DFT results

AgAl7 in Fm-3m by LDA -> unit-cell volume (Z = 4) 506.6 Å³
tetragonal CuYSi in P4/nmm, tetragonal by AM05 -> unit-cell volume 106.9 Å³, number of formula units Z 2
orthorhombic InMgNb₄Hf₄ in Cmmm, orthorhombic by PET-OMat-S (machine-learned potential) -> unit-cell volume 409.3 Å³, number of formula units Z 2
RbK4CuAs2 in R-3m by r2SCAN -> unit-cell volume (hexagonal axes) 754.0 Å³, number of formula units Z 3
tetragonal KIF in I4/mmm, tetragonal by LDA -> unit-cell volume (12 atoms) 302.3 Å³
hexagonal KAs₄O₆Cl in P6/mmm, hexagonal by PET-MAD-S 1.6 (machine-learned potential) -> unit-cell volume 213.6 Å³, number of formula units Z 1
tetragonal AlRu₂Ti₃ in P4/mmm, tetragonal by PBEsol -> unit-cell volume 87.83 Å³, number of formula units Z 1
orthorhombic SnNiCuAg in Pmn2₁, orthorhombic by PBE -> unit-cell volume (8 atoms) 124.0 Å³